Calculated properties

Ba2Ag15Ga2 [R-3m, rhombohedral] | r2SCAN meta-GGA | ε″ (interband, 3 eV) 4.3 | ε″ (interband, 5 eV) 4.4
SrMg2Al [Cmcm, orthorhombic] | r2SCAN meta-GGA | ε″ (interband, 3 eV) 6.5 | ε″ (interband, 5 eV) 2.1
Ca2MgRh5B2 [P4/mbm, tetragonal] | r2SCAN meta-GGA | ε″ (interband, 0.5 eV) 65 | ε″ (interband, 0.75 eV) 43 | ε″ (interband, 1 eV) 26 | ε″ (interband, 1.25 eV) 21 | ε″ (interband, 1.5 eV) 18 | ε″ (interband, 2 eV) 14
Sc3HfZr2N6 [C2/m, monoclinic] | r2SCAN meta-GGA | ε″ (interband, 0.5 eV) 6.9 | ε″ (interband, 0.75 eV) 2.8 | ε″ (interband, 1 eV) 2.3 | ε″ (interband, 1.25 eV) 1.6 | ε″ (interband, 1.5 eV) 1.1 | ε″ (interband, 2 eV) 0.47
Cu3In [Pmmn, orthorhombic] | r2SCAN meta-GGA | ε″ (interband, 0.5 eV) 55 | ε″ (interband, 0.75 eV) 28 | ε″ (interband, 1 eV) 12 | ε″ (interband, 1.25 eV) 6.2 | ε″ (interband, 1.5 eV) 4.0 | ε″ (interband, 2 eV) 2.4
Hf3Al4C6 [R-3m] | r2SCAN meta-GGA | ε″ (interband, 0.5 eV) 11 | ε″ (interband, 0.75 eV) 5.0 | ε″ (interband, 1 eV) 8.8 | ε″ (interband, 1.25 eV) 12 | ε″ (interband, 1.5 eV) 16 | ε″ (interband, 2 eV) 7.2
Ir2In2B [Immm] | r2SCAN meta-GGA | ε″ (interband, 0.5 eV) 61 | ε″ (interband, 0.75 eV) 27 | ε″ (interband, 1 eV) 18 | ε″ (interband, 1.25 eV) 13 | ε″ (interband, 1.5 eV) 9.7 | ε″ (interband, 2 eV) 7.5
LaPdGe2 [Cmcm] | r2SCAN meta-GGA | ε″ (interband, 0.5 eV) 46 | ε″ (interband, 0.75 eV) 44 | ε″ (interband, 1 eV) 29 | ε″ (interband, 1.25 eV) 19 | ε″ (interband, 1.5 eV) 17 | ε″ (interband, 2 eV) 15
CoGe4 [P3121] | r2SCAN meta-GGA | ε″ (interband, 3 eV) 31 | ε″ (interband, 5 eV) 11
ZrRuPtIn [F-43m, cubic] | r2SCAN meta-GGA | ε″ (interband, 0.5 eV) 39 | ε″ (interband, 0.75 eV) 24 | ε″ (interband, 1 eV) 19 | ε″ (interband, 1.25 eV) 15 | ε″ (interband, 1.5 eV) 14 | ε″ (interband, 2 eV) 22
Sr4Ge5Si2 [P2/m, monoclinic] | r2SCAN meta-GGA | ε″ (interband, 0.5 eV) 39 | ε″ (interband, 0.75 eV) 33 | ε″ (interband, 1 eV) 28 | ε″ (interband, 1.25 eV) 23 | ε″ (interband, 1.5 eV) 18 | ε″ (interband, 2 eV) 16
Ba3Pt2Sn7 [Cmmm, orthorhombic] | r2SCAN meta-GGA | ε″ (interband, 0.5 eV) 53 | ε″ (interband, 0.75 eV) 35 | ε″ (interband, 1 eV) 33 | ε″ (interband, 1.25 eV) 27 | ε″ (interband, 1.5 eV) 25 | ε″ (interband, 2 eV) 17
Ca2HfPt4Ga3 [P-4m2, tetragonal] | r2SCAN meta-GGA | ε″ (interband, 3 eV) 8.9 | ε″ (interband, 5 eV) 7.0
Ti3B3N [Cmcm] | r2SCAN meta-GGA | ε″ (interband, 0.5 eV) 70 | ε″ (interband, 0.75 eV) 54 | ε″ (interband, 1 eV) 35 | ε″ (interband, 1.25 eV) 25 | ε″ (interband, 1.5 eV) 21 | ε″ (interband, 2 eV) 22
Ca3Ni6IrB2 [R-3m, rhombohedral] | r2SCAN meta-GGA | ε″ (interband, 3 eV) 9.5 | ε″ (interband, 5 eV) 8.1
CaCu2GaSi [Imm2, orthorhombic] | r2SCAN meta-GGA | ε″ (interband, 0.5 eV) 18 | ε″ (interband, 0.75 eV) 25 | ε″ (interband, 1 eV) 13 | ε″ (interband, 1.25 eV) 14 | ε″ (interband, 1.5 eV) 18 | ε″ (interband, 2 eV) 14
Cs4AuSe [I41/amd, tetragonal] | r2SCAN meta-GGA | ε″ (interband, 0.5 eV) 14 | ε″ (interband, 0.75 eV) 2.5 | ε″ (interband, 1 eV) 1.4 | ε″ (interband, 1.25 eV) 1.4 | ε″ (interband, 1.5 eV) 0.56 | ε″ (interband, 2 eV) 0.21
TiTaPdCu [P4mm, tetragonal] | r2SCAN meta-GGA | ε″ (interband, 3 eV) 18 | ε″ (interband, 5 eV) 10
LaAl12 [I4/mmm, tetragonal] | r2SCAN meta-GGA | ε″ (interband, 0.5 eV) 221 | ε″ (interband, 0.75 eV) 141 | ε″ (interband, 1 eV) 97 | ε″ (interband, 1.25 eV) 73 | ε″ (interband, 1.5 eV) 58 | ε″ (interband, 2 eV) 29
Mg6Pt [Cmcm, orthorhombic] | r2SCAN meta-GGA | ε″ (interband, 3 eV) 5.3 | ε″ (interband, 5 eV) 2.3
Hf4RhAg [P4/mmm, tetragonal] | r2SCAN meta-GGA | ε″ (interband, 0.5 eV) 50 | ε″ (interband, 0.75 eV) 54 | ε″ (interband, 1 eV) 30 | ε″ (interband, 1.25 eV) 25 | ε″ (interband, 1.5 eV) 27 | ε″ (interband, 2 eV) 21
Y2Ru2Zn2C [C2/m, monoclinic] | r2SCAN meta-GGA | ε″ (interband, 3 eV) 13 | ε″ (interband, 5 eV) 6.6
Ta2Nb2C3 [C2/m, monoclinic] | r2SCAN meta-GGA | ε″ (interband, 3 eV) 18 | ε″ (interband, 5 eV) 12
HfZrAg4 [P4/mmm, tetragonal] | r2SCAN meta-GGA | ε″ (interband, 3 eV) 9.4 | ε″ (interband, 5 eV) 9.2
CuTi6N4 [Cmcm, orthorhombic] | r2SCAN meta-GGA | ε″ (interband, 0.5 eV) 83 | ε″ (interband, 0.75 eV) 49 | ε″ (interband, 1 eV) 35 | ε″ (interband, 1.25 eV) 27 | ε″ (interband, 1.5 eV) 26 | ε″ (interband, 2 eV) 17
La2Ir3Al5 [Ibam, orthorhombic] | r2SCAN meta-GGA | ε″ (interband, 0.5 eV) 54 | ε″ (interband, 0.75 eV) 38 | ε″ (interband, 1 eV) 31 | ε″ (interband, 1.25 eV) 25 | ε″ (interband, 1.5 eV) 21 | ε″ (interband, 2 eV) 16
Y2NiTe [R3m] | r2SCAN+rVV10 | ε″ (interband, 3 eV) 10 | ε″ (interband, 5 eV) 7.4
Mg5Rh2 [R-3m, rhombohedral] | r2SCAN meta-GGA | ε″ (interband, 0.5 eV) 28 | ε″ (interband, 0.75 eV) 53 | ε″ (interband, 1 eV) 30 | ε″ (interband, 1.25 eV) 27 | ε″ (interband, 1.5 eV) 22 | ε″ (interband, 2 eV) 14
CeTl2Sn [P4/mmm, tetragonal] | r2SCAN meta-GGA | ε″ (interband, 0.5 eV) 97 | ε″ (interband, 0.75 eV) 67 | ε″ (interband, 1 eV) 45 | ε″ (interband, 1.25 eV) 35 | ε″ (interband, 1.5 eV) 29 | ε″ (interband, 2 eV) 19
Mg7Pd2Ga2 [C2/m, monoclinic] | r2SCAN meta-GGA | ε″ (interband, 3 eV) 8.7 | ε″ (interband, 5 eV) 3.3
HfPtZn [P-62m, hexagonal] | r2SCAN meta-GGA | ε″ (interband, 3 eV) 13 | ε″ (interband, 5 eV) 9.1
Hf3CuAu2Zn3 [P-62m, hexagonal] | r2SCAN meta-GGA | ε″ (interband, 3 eV) 13 | ε″ (interband, 5 eV) 9.4